Calculated properties

Formula  Space group  Theory  Result
Cl$_{3}$Hf  P6$_{3}$/mcm  r2SCAN+rVV10  ρλ figure of merit along the worst transport axis 383 ×10⁻¹⁶ Ω m²
IrSn$_{2}$Ti$_{6}$  P-62m  DFT-r2SCAN  ρλ figure of merit along the worst transport axis 87.6 ×10⁻¹⁶ Ω m²
AlSrY  Cmcm  DFT-r2SCAN  ρλ figure of merit along the worst transport axis 100 ×10⁻¹⁶ Ω m²; spin polarization P of the electric current -12 %
Bi$_{2}$TeZr$_{6}$  Amm2  DFT-r2SCAN  ρλ figure of merit along the worst transport axis 27.2 ×10⁻¹⁶ Ω m²
Li$_{4}$Pt$_{3}$Si  R32  DFT-r2SCAN  ρλ figure of merit along the worst transport axis 26.8 ×10⁻¹⁶ Ω m²
Mn4Al3  C2/m  DFT-r2SCAN  ρλ figure of merit along the worst transport axis 24.7 ×10⁻¹⁶ Ω m²
LaMg2Ga4  Immm  DFT-r2SCAN  ρλ figure of merit along the worst transport axis 44.5 ×10⁻¹⁶ Ω m²
VFePdPt  I-4m2  DFT-r2SCAN  ρλ figure of merit along the worst transport axis 16.0 ×10⁻¹⁶ Ω m²; spin polarization P of the electric current 31 %
Ga$_{5}$Pd$_{3}$Sr  Cmcm  DFT-r2SCAN  ρλ figure of merit along the worst transport axis 39.7 ×10⁻¹⁶ Ω m²
Ca$_{3}$La$_{2}$Pd$_{2}$  C2/m  DFT-r2SCAN  ρλ figure of merit along the worst transport axis 26.1 ×10⁻¹⁶ Ω m²; spin polarization P of the electric current 7 %
La5Sn3  P63/mcm  DFT-r2SCAN  ρλ figure of merit along the worst transport axis 113 ×10⁻¹⁶ Ω m²; spin polarization P of the electric current 76 %
Co$_{2}$MgNb$_{2}$  P4/mbm  DFT-r2SCAN  ρλ figure of merit along the worst transport axis 31.3 ×10⁻¹⁶ Ω m²
IrMnO$_{8}$Rh$_{2}$  Cmmm  r2SCAN+U  ρλ figure of merit along the worst transport axis 36.4 ×10⁻¹⁶ Ω m²; spin polarization P of the electric current 18 %
YCo2Al5  Immm  DFT-r2SCAN  ρλ figure of merit along the worst transport axis 18.0 ×10⁻¹⁶ Ω m²
RhSn$_{2}$  I4/mcm  DFT-r2SCAN  ρλ figure of merit along the worst transport axis 19.5 ×10⁻¹⁶ Ω m²
AgNi$_{2}$Te$_{3}$  P-3m1  DFT-r2SCAN  ρλ figure of merit along the worst transport axis 87.0 ×10⁻¹⁶ Ω m²
BiHf$_{8}$  I4/mmm  DFT-r2SCAN  ρλ figure of merit along the worst transport axis 20.2 ×10⁻¹⁶ Ω m²
Ag$_{3}$InSr$_{3}$  C2/m  DFT-r2SCAN  ρλ figure of merit along the worst transport axis 48.4 ×10⁻¹⁶ Ω m²
CaIr6Al12  R-3m  DFT-r2SCAN  ρλ figure of merit along the worst transport axis 22.9 ×10⁻¹⁶ Ω m²
B$_{3}$CoMo  Cmcm  DFT-r2SCAN  ρλ figure of merit along the worst transport axis 21.3 ×10⁻¹⁶ Ω m²
AgAu$_{5}$Mg$_{2}$  Pbam  DFT-r2SCAN  ρλ figure of merit along the worst transport axis 11.1 ×10⁻¹⁶ Ω m²
CoFe$_{2}$Rh$_{9}$  P4/mmm  DFT-r2SCAN  ρλ figure of merit along the worst transport axis 17.0 ×10⁻¹⁶ Ω m²
Co$_{3}$Dy$_{2}$Si$_{5}$  Ibam  DFT-r2SCAN  ρλ figure of merit along the worst transport axis 27.3 ×10⁻¹⁶ Ω m²; spin polarization P of the electric current 14 %
MnPuRuSi$_{2}$  I-4m2  DFT-r2SCAN  ρλ figure of merit along the worst transport axis 65.8 ×10⁻¹⁶ Ω m²
MnRhGa2  P4/mmm  DFT-r2SCAN  ρλ figure of merit along the worst transport axis 18.0 ×10⁻¹⁶ Ω m²
BCTi$_{2}$  Cmcm  DFT-r2SCAN  ρλ figure of merit along the worst transport axis 19.7 ×10⁻¹⁶ Ω m²
Fe$_{2}$Ir$_{5}$Rh$_{5}$  P-1  DFT-r2SCAN  ρλ figure of merit along the worst transport axis 16.5 ×10⁻¹⁶ Ω m²
Y6IrS4  Cmcm  DFT-r2SCAN  ρλ figure of merit along the worst transport axis 48.9 ×10⁻¹⁶ Ω m²; spin polarization P of the electric current 1 %
hcp Pd  -  DFT-r2SCAN  ρλ figure of merit along the worst transport axis 6.30 ×10⁻¹⁶ Ω m²; spin polarization P of the electric current -12 %
CaNbO$_{6}$Sr$_{2}$  C2/m  DFT-r2SCAN  ρλ figure of merit along the worst transport axis 78.9 ×10⁻¹⁶ Ω m²; spin polarization P of the electric current -100 %
Cu$_{2}$GeSr  P6$_{3}$/mmc  DFT-r2SCAN  ρλ figure of merit along the worst transport axis 29.8 ×10⁻¹⁶ Ω m²
Ca5Mg2Zn  Pbam  DFT-r2SCAN  ρλ figure of merit along the worst transport axis 24.5 ×10⁻¹⁶ Ω m²